Simulation summary

DFT (r2SCAN) run on Sr2IrIn8 (P4/mmm) finished: intensity reflection coefficient at 450 nm = 68 %, intensity reflection coefficient at 550 nm = 74 %, intensity reflection coefficient at 633 nm = 73 %, intensity reflection coefficient at 650 nm = 73 %
M06-SX run on GeTe (C2/m, No. 12) finished: calculated energy band gap = 0.00 eV; vs lab value: GeTe (R3m): optical gap 0.8 eV (crystalline, approximate absorption edge, probably Burstein-shifted above the true gap)